Calculated properties

| formula | symmetry | system | method | result |
|---|---|---|---|---|
| Fe3IrPd12 | P4/mmm | - | DFT (r2SCAN) | dNN(Fe–Pd) 2.72 Å; dNN(Ir–Pd) 2.73 Å; nearest-neighbour Pd–Pd distance 2.73 Å |
| Cu2 Rh1 Y3 | P3̄m1 | - | DFT (r2SCAN) | Vzz(Rh) -1.54 ×10²¹ V/m²; electric field gradient asymmetry η at the rhodium nucleus 0.00; Vzz(Cu) -0.09 ×10²¹ V/m²; electric field gradient asymmetry η at the copper nucleus 0.00; magnitude of e²qQ/h at the Cu site 0.503 MHz; highest-frequency Cu NQR line 0.252 MHz |
| strontium chloride | - | migration of the Cl vacancy, fluorite-type, 1+ charge state | RPA+ on HSE06's orbitals | migration barrier for a nearest-neighbor hop of 3.50 Å 0.22 eV |
| Rb2Hf(PO4)2 | P-3 | - | DFT (r2SCAN) | Vzz(Rb) -2.54 ×10²¹ V/m²; electric field gradient asymmetry η at the rubidium nucleus 0.00; magnitude of e²qQ/h at the Rb site 8.19 MHz; highest-frequency Rb NQR line 4.09 MHz; Vzz(Hf) 3.07 ×10²¹ V/m²; electric field gradient asymmetry η at the hafnium nucleus 0.00 |
| KZnIn6 | P4/mmm | - | DFT (r2SCAN) | DOS(EF) 0.23 per eV per atom |
| Al5 Ti1 | C2/m | point defect Ga_{Al} (site 1 of 3), 1/30 substitution | DFT (r2SCAN) | energy of substitution 0.16 eV |
| ScGeSe3 | Cmc21 | - | HSE06+D3 | ΔEf -1.04 eV/atom |
| Al1 Ba2 Se5 Y1 | P1̄ | point defect V_{Y} | r²SCAN+rVV10 with HSE06 band edges | unpaired electron number in the q = +1 state 0.00; unpaired electron number in the q = -1 state 0.00; unpaired electron number in the q = -2 state 1; unpaired electron number in the q = -3 state 0.00 |
| Ba1 F8 Ti1 Tl2 | P2/m | - | hybrid DFT (HSE06) | computed VBM–CBM gap 4.05 eV |
| cubic Cr₃B₇O₁₃I boracite | - | - | hybrid DFT (HSE06) | computed Eg^dir 3.88 eV; computed E_gap with SO coupling 3.82 eV |
| CaCuZnSi2 | I-4m2 | - | DFT (r2SCAN) | ħω_p (intraband, unscreened) 4.96 eV; unscreened plasma energy (minimum over polarisation directions) 4.45 eV; first (lowest) plasmon energy 15.31 eV; opaque-surface solar absorptance α_sol 50 %; daylight transmittance of a 10 nm film 31 %; hyperbolic bandwidth 0.00 eV |
| Ac1 Cr1 H6 Li1 | P6̄m2 | - | hybrid DFT (HSE06) | computed VBM–CBM gap 0.00 eV |
| Hg1 Se2 Zn1 | I4̄2d | point defect N_{Se}, optimal growth conditions for forming the defect | r²SCAN+rVV10 with HSE06 band edges | midgap formation energy 3.43 eV |
| Ca6As2PI3 | C2/m | - | r²SCAN+rVV10 | b-axis hole mass mh,b 1.6 mₑ; effective mass of holes in the a direction 1.6 mₑ; out-of-plane hole effective mass (⊥ ab) 2.6 mₑ |
| AgAlTe2 | I-42d | - | r²SCAN+rVV10, Reuss's bound at 300 K | r2SCAN Reuss-averaged bulk modulus at 300 K 48.4 GPa |
| Hf2AuIn | I4/mmm | - | PET-OMat-S (machine-learned potential) | C44 74.62 GPa; frequency of the highest optical mode at Γ in the computed cell 162.1 1/cm; Poisson's ratio (Voigt–Reuss–Hill average) 0.345; polycrystalline longitudinal elastic wave velocity vl 3.499 km s⁻¹; speed of sound (shear waves, polycrystal) 1.702 km s⁻¹; Debye characteristic temperature from elastic data 208.8 K |